Calculated properties

Q: What does r2SCAN+rVV10 give for orthorhombic K$_{2}$Cu$_{2}$Te$_{5}$ (Cmcm, #63)?
A: The E$_{form}$ is -0.51 eV per atom.

Task: estimate the HSE06 result for interstitial Ag in amorphous MgAl2O4 (mean over sites) (remark: this method missed its lab check; a learned potential made the glass).
Answer: vertical charge transition level above the VBM, charge -1 to 0 2.56 eV and vertical charge transition level below the CBM, charge -1 to 0 2.62 eV

Q: What does HSE06 give for CdBiS2I (C2/m) (on the lattice of MgBiS2I) (remark: without LO-TO splitting)?
A: The highest phonon wavenumber at q = 0 (without LO–TO splitting) is 309 cm-1.

Q: What does r²SCAN give for cubic TaWZn$_{4}$ (F-43m, #216)?
A: The colour parameter L* is 75, the CIE 1976 a* coordinate is 0.00, the CIELAB b* is 0.00 and the colour coordinate C* (CIELAB) is 0.00.

Q: What does r²SCAN give for tetragonal NbMn$_{2}$Al$_{5}$ (I4/mmm, #139)?
A: The bare conduction-electron plasma energy E$_{p}$ is 3.01 eV, the smallest principal value of unscreened ħω_p is 2.71 eV, the lowest volume plasmon energy E$_{p}$ is 17.68 eV, the solar absorptance at zero transmittance is 45 %, the daylight transmission at 10 nm thickness is 21 % and the width of the energy range where the principal components of Re ε differ in sign is 0.00 eV.

Q: What does r2SCAN+rVV10 give for orthorhombic Ag$_{2}$SnTe$_{3}$ (Fdd2, #43)?
A: The occupation n_4d per Ag atom is 9.9, the normalized first moment of the occupied Ag 4d projected density of states about E$_{F}$ is -4.20 eV, the occupation n_5s per Sn atom is 1.4, the normalized first moment of the occupied Sn 5s projected density of states about E$_{F}$ is -8.41 eV, the occupation n_5p per Sn atom is 2.2 and the occupation n_5s per Te atom is 1.8.

Q: What does r²SCAN give for 2H-zinc sulfide?
A: The square root of the 1D mean-square displacement of S at 0 K is 4.9 pm, the square root of the 1D mean-square displacement of S at 300 K is 9.1 pm, the square root of the 1D mean-square displacement of Zn at 0 K is 4.7 pm and the square root of the 1D mean-square displacement of Zn at 300 K is 10.3 pm.

Task: estimate the r2SCAN+rVV10 result for rhombohedral RbBiSTe (R3m, #160).
Answer: volume 33.0 A^3/atom